Q: What does r2SCAN+rVV10 give for Tl$_{5}$BiS$_{4}$ [C2/m]?
A: The hole effective mass along b is 0.41 m₀, the hole effective mass m$_{h}$* at 3° from the (001) normal is 0.44 m₀ and the hole effective mass m$_{h}$* at 3° from [100] is 0.62 m₀.

Task: estimate the r2SCAN+rVV10 result for InSn2GeTe4 [P2/m].
Answer: number of 5s electrons per indium atom in filled states 1.5, occupied In 5s band centre relative to E$_{F}$ -4.66 eV, number of 5p electrons per indium atom in filled states 1.6, number of 5s electrons per tin atom in filled states 1.8, occupied Sn 5s band centre relative to E$_{F}$ -6.45 eV and number of 5p electrons per tin atom in filled states 2.0

Q: What does r2SCAN+rVV10 give for TlGeS$_{2}$ [Pnma]?
A: The shear elastic modulus is 12 GPa and the Young's modulus (Y) is 31 GPa.

Q: What does BEEF-vdW against the same mixture relaxed again give for Ta$_{2}$MnAl$_{3}$ [R$\bar{3}$m] (compare: mixture)?
A: The E(compound) − E(competing-phase mixture) in BEEF-vdW is -18 meV per atom.

Q: What does r2SCAN with HSE06 band edges give for a magnesium atom occupying an aluminum lattice site in Al$_{2}$CS [I$\bar{4}$2d] (in the growth regime where the defect forms most readily) (remark: further charges may be stable)?
A: The defect formation enthalpy with the Fermi energy at midgap is 2.52 eV.

Q: What does r2SCAN+SOC give for TlAgS [Pnma] (remark: The undoped crystal's own electrons and holes change the coefficient by 10 μV/K or more up to 10¹⁸ per cm³ at 600 K and up to 10¹⁹ at 900 K, and the second set's often at heavier doping and lower temperature too. Those values, of which some even have their sign reversed, hang on the gap, and on giving electrons and holes the same relaxation time. r2SCAN usually makes a gap too narrow. HSE06 gives these bands a gap of 0.98 eV)?
A: The Seebeck tensor component S$_{cc}$ at 600 K without doping is 45 uV/K and the Seebeck tensor component S$_{cc}$ at 900 K without doping is 51 uV/K.

Q: What does r2SCAN+rVV10 shifted to the HSE06 gap give for C$_{12}$H$_{12}$BrP [C2/m]?
A: The long-wavelength limit of the optical refractive index n$_{∞}$ is 1.82, the high-frequency dielectric constant is 3.32, the index of refraction at 589 nm is 1.88, the Δn (long-wavelength limit) is 0.215, the Δn at 589 nm is 0.242 and the reciprocal dispersive power is 20.

Q: What does r2SCAN give for Au$_{2}$TiSn [P4/mmm]?
A: The volume is 18.4 Å³ per atom.

Task: estimate the r2SCAN result for HfMo$_{2}$Ga$_{2}$ [P4/mbm].
Answer: first-neighbor distance r(Ga–Ga) 2.43 Å, Mo–Ga nearest-neighbor distance 2.60 Å and Hf–Ga nearest-neighbor distance 2.72 Å

Q: What does r2SCAN give for AcNF [C2/m]?
A: The electron m* (∥ b) is 0.62 m₀, the electron effective mass m$_{e}$* at 3° to [101] is 1.0 m₀ and the electron effective mass m$_{e}$* at 3° to [10$\bar{1}$] is 2.0 m₀.

Task: estimate the HSE06+SOC result for electrons in MgBeS2 [I-42d].
Answer: maximum power factor per unit relaxation time (PF/τ) for Seebeck magnitudes ≥ 100 μV/K at room temperature 2.7 ×10¹⁰ W/(m K² s), maximum power factor per unit relaxation time (PF/τ) for Seebeck magnitudes ≥ 100 μV/K at 600 K 7.5 ×10¹⁰ W/(m K² s) and maximum power factor per unit relaxation time (PF/τ) for Seebeck magnitudes ≥ 100 μV/K at 900 K 23 ×10¹⁰ W/(m K² s)

Task: estimate the HSE06 result for C$_{11}$H$_{8}$Cl$_{2}$CuN$_{2}$O [P$\bar{1}$].
Answer: magnitude of the largest Cu magnetic moment within atomic spheres 0.69 Bohr magnetons

Task: estimate the HSE06 result for a cobalt atom occupying a tellurium lattice site in Bi$_{2}$WO$_{4}$(TeO$_{3}$)$_{2}$ [C2/c].
Answer: (3+/0) thermodynamic transition level above the valence band edge 0.15 eV, (3+/0) thermodynamic transition level below the conduction band edge 3.76 eV, (0/-) thermodynamic transition level above the valence band edge 0.41 eV, (0/-) thermodynamic transition level below the conduction band edge 3.50 eV, (-/2-) thermodynamic transition level above the valence band edge 1.72 eV and (-/2-) thermodynamic transition level below the conduction band edge 2.18 eV

Q: What does r2SCAN give for YInSn [Cmcm]?
A: The DOS at E$_{F}$ with SOC is 0.53 per eV per atom.

Q: What does r2SCAN+SOC give for monoclinic zinc diarsenide (remark: The undoped crystal's own electrons and holes change the coefficient by 10 μV/K or more up to 10¹⁸ per cm³ at 600 K and up to 10¹⁹ at 900 K, and the second set's often at heavier doping and lower temperature too. Those values hang on the gap, and on giving electrons and holes the same relaxation time. r2SCAN usually makes a gap too narrow. HSE06 gives these bands a gap of 0.91 eV)?
A: The σ/τ (undoped, 300 K) is 8.4e-05 ×10¹⁸ per Ω m s, the σ/τ (undoped, 600 K) is 0.031 ×10¹⁸ per Ω m s and the σ/τ (undoped, 900 K) is 0.29 ×10¹⁸ per Ω m s.

Task: estimate the r2SCAN+rVV10 with independent particles and G0W0's gap, where absorption reaches 1 per μm result for orthorhombic GeS [Pnma] (on the r2SCAN+rVV10 structure).
Answer: calculated optical bandgap 2.50 eV
Measurements on it find a band gap of 1.65 eV (orthorhombic, direct).